hybrid DFT (HSE06) predicts that tetragonal ZnAmCl<sub>4</sub> in I4<sub>1</sub>/a, No. 88 has a calculated bandgap of 2.5 eV.